Simulation summary

Bi$_{2}$O$_{3}$ in P2$_{1}$2$_{1}$2$_{1}$
functional: a learned potential, harmonic, on a structure that the potential relaxed and DFT didn't
ZPE (MLIP): 48.0 meV atom⁻¹
MLIP vibrational entropy S$_{vib}$ at 298 K: 153.5 J/(mol K)
expt.: Bi2O3 (P21/c): standard entropy = 151.5 J/(mol K) (298.15 K)

TeO2 in P21/c
functional: a learned potential, harmonic, on a structure that the potential relaxed and DFT didn't
ZPE (MLIP): 63.3 meV atom⁻¹
MLIP vibrational entropy S$_{vib}$ at 298 K: 68.1 J/(mol K)
expt.: TeO2 (P41212): standard entropy = 73.7 J/(mol K) (298 K)